Calculated properties

CsScGeS3 (space group No. 11) | r2SCAN+rVV10 | one-dimensional r.m.s. amplitude of vibration of cesium atoms at 0 K 0.049 Å | one-dimensional r.m.s. amplitude of vibration of scandium atoms at 0 K 0.048 Å | one-dimensional r.m.s. amplitude of vibration of germanium atoms at 0 K 0.046 Å | one-dimensional r.m.s. amplitude of vibration of sulfur atoms at 0 K 0.053 Å
Ag6GeO4(SeO4) (space group No. 141) | DFT-r2SCAN | one-dimensional r.m.s. amplitude of vibration of silver atoms at 0 K 0.045 Å | one-dimensional r.m.s. amplitude of vibration of germanium atoms at 0 K 0.038 Å | one-dimensional r.m.s. amplitude of vibration of selenium atoms at 0 K 0.038 Å | one-dimensional r.m.s. amplitude of vibration of oxygen atoms at 0 K 0.064 Å
Tl2C2O4 (thallium(I) oxalate) (space group No. 14) | r2SCAN+rVV10 | one-dimensional r.m.s. amplitude of vibration of thallium atoms at 0 K 0.044 Å | one-dimensional r.m.s. amplitude of vibration of carbon atoms at 0 K 0.059 Å | one-dimensional r.m.s. amplitude of vibration of oxygen atoms at 0 K 0.072 Å
buetschliite-type K2Mn(SeO3)2 | r2SCAN+U | one-dimensional r.m.s. amplitude of vibration of potassium atoms at 0 K 0.064 Å | one-dimensional r.m.s. amplitude of vibration of manganese atoms at 0 K 0.046 Å | one-dimensional r.m.s. amplitude of vibration of selenium atoms at 0 K 0.041 Å | one-dimensional r.m.s. amplitude of vibration of oxygen atoms at 0 K 0.068 Å
ordered Ba0.5Sr0.5CuSF (space group No. 99) | DFT-r2SCAN | one-dimensional r.m.s. amplitude of vibration of barium atoms at 0 K 0.037 Å | one-dimensional r.m.s. amplitude of vibration of strontium atoms at 0 K 0.041 Å | one-dimensional r.m.s. amplitude of vibration of copper atoms at 0 K 0.060 Å | one-dimensional r.m.s. amplitude of vibration of sulfur atoms at 0 K 0.053 Å | one-dimensional r.m.s. amplitude of vibration of fluorine atoms at 0 K 0.062 Å
SmSnF7 (space group No. 14) | DFT-r2SCAN | one-dimensional r.m.s. amplitude of vibration of samarium atoms at 0 K 0.032 Å | one-dimensional r.m.s. amplitude of vibration of tin atoms at 0 K 0.032 Å | one-dimensional r.m.s. amplitude of vibration of fluorine atoms at 0 K 0.067 Å
LiCaSb (space group No. 62) | DFT-r2SCAN | one-dimensional r.m.s. amplitude of vibration of lithium atoms at 0 K 0.092 Å | one-dimensional r.m.s. amplitude of vibration of calcium atoms at 0 K 0.055 Å | one-dimensional r.m.s. amplitude of vibration of antimony atoms at 0 K 0.040 Å
Y2MgCu2 (space group No. 127) | DFT-r2SCAN | one-dimensional r.m.s. amplitude of vibration of yttrium atoms at 0 K 0.044 Å | one-dimensional r.m.s. amplitude of vibration of magnesium atoms at 0 K 0.063 Å | one-dimensional r.m.s. amplitude of vibration of copper atoms at 0 K 0.050 Å
Cs2Pb(NO3)2Cl2 (space group No. 141) | DFT-r2SCAN | one-dimensional r.m.s. amplitude of vibration of cesium atoms at 0 K 0.055 Å | one-dimensional r.m.s. amplitude of vibration of lead atoms at 0 K 0.039 Å | one-dimensional r.m.s. amplitude of vibration of nitrogen atoms at 0 K 0.063 Å | one-dimensional r.m.s. amplitude of vibration of chlorine atoms at 0 K 0.071 Å | one-dimensional r.m.s. amplitude of vibration of oxygen atoms at 0 K 0.080 Å
ordered Mg0.4Cd0.6Te0.2S0.8 (space group No. 119) | r2SCAN+rVV10 | one-dimensional r.m.s. amplitude of vibration of magnesium atoms at 0 K 0.060 Å | one-dimensional r.m.s. amplitude of vibration of cadmium atoms at 0 K 0.047 Å | one-dimensional r.m.s. amplitude of vibration of tellurium atoms at 0 K 0.043 Å | one-dimensional r.m.s. amplitude of vibration of sulfur atoms at 0 K 0.054 Å
K2Zn4Mn2Si4O15 (space group Imm2) | r2SCAN+U | one-dimensional r.m.s. amplitude of vibration of potassium atoms at 0 K 0.062 Å | one-dimensional r.m.s. amplitude of vibration of zinc atoms at 0 K 0.042 Å | one-dimensional r.m.s. amplitude of vibration of manganese atoms at 0 K 0.045 Å | one-dimensional r.m.s. amplitude of vibration of silicon atoms at 0 K 0.043 Å | one-dimensional r.m.s. amplitude of vibration of oxygen atoms at 0 K 0.062 Å
cubic quadruple perovskite CdMn7O12 | r2SCAN+U | one-dimensional r.m.s. amplitude of vibration of cadmium atoms at 0 K 0.046 Å | one-dimensional r.m.s. amplitude of vibration of manganese atoms at 0 K 0.040 Å | one-dimensional r.m.s. amplitude of vibration of oxygen atoms at 0 K 0.060 Å
CoNi4 (space group No. 166) | DFT-r2SCAN | one-dimensional r.m.s. amplitude of vibration of cobalt atoms at 0 K 0.040 Å | one-dimensional r.m.s. amplitude of vibration of nickel atoms at 0 K 0.039 Å
LiBa3SbO6 (space group No. 167) | DFT-r2SCAN | one-dimensional r.m.s. amplitude of vibration of lithium atoms at 0 K 0.117 Å | one-dimensional r.m.s. amplitude of vibration of barium atoms at 0 K 0.036 Å | one-dimensional r.m.s. amplitude of vibration of antimony atoms at 0 K 0.030 Å | one-dimensional r.m.s. amplitude of vibration of oxygen atoms at 0 K 0.064 Å
K2LiCoH6 (space group No. 164) | DFT-r2SCAN | one-dimensional r.m.s. amplitude of vibration of potassium atoms at 0 K 0.066 Å | one-dimensional r.m.s. amplitude of vibration of lithium atoms at 0 K 0.088 Å | one-dimensional r.m.s. amplitude of vibration of cobalt atoms at 0 K 0.048 Å | one-dimensional r.m.s. amplitude of vibration of hydrogen atoms at 0 K 0.140 Å
HoCo3B2 (space group No. 191) | DFT-r2SCAN | one-dimensional r.m.s. amplitude of vibration of holmium atoms at 0 K 0.031 Å | one-dimensional r.m.s. amplitude of vibration of cobalt atoms at 0 K 0.037 Å | one-dimensional r.m.s. amplitude of vibration of boron atoms at 0 K 0.058 Å